Computed values

| formula | method | complexity factor of the electrons in HSE06 | electron mass in HSE06, in the lightest direction [mₑ] | electron mass in HSE06, in the heaviest direction [mₑ] | least vertical distance from the electrons' band to the next, near its edge, in HSE06 [eV] | assured complexity factor of the electrons in HSE06 | assured density-of-states mass of the electrons in HSE06 [mₑ] |
|---|---|---|---|---|---|---|---|
| monoclinic strontium orthosilicate | HSE06 | 1 | 0.40 | 0.47 | 1.03 | 1 | 0.43 |